Simulation summary

With HSE06 with spin-orbit coupling, we obtain for Al<sub>9</sub>PbP<sub>9</sub>Te<sub>2</sub>S<sub>36</sub> (space group P1) a bandgap calculated using HSE06 with SOC of 1.22 eV, a spin splitting at the top of the valence band with the HSE06 hybrid functional of 20 meV, a linear-in-k spin-splitting parameter of the valence band edge from HSE06 of 0.56 eV Å, a HSE06 Rashba fraction of the VBM spin texture of 6 %, a proportion of spin along one axis at the top of the valence band (HSE06 functional) of 99 % and an overall uniaxial spin fraction at the valence band maximum in HSE06 of 99 %.
With HSE06 with spin-orbit coupling, we obtain for orthorhombic perovskite InBiO<sub>3</sub> (space group Pna2<sub>1</sub>) a bandgap calculated using HSE06 with SOC of 3.83 eV, a spin splitting at the top of the valence band with the HSE06 hybrid functional of 0.000 meV, a spin splitting at the bottom of the conduction band with the HSE06 hybrid functional of 172 meV, a valley splitting Δ<sub>v</sub> of the valence band edge at the HSE06 level of 0.000 meV and an offset of the smallest direct gap above the band gap from the HSE06 hybrid functional with spin-orbit interaction of 0.11 eV.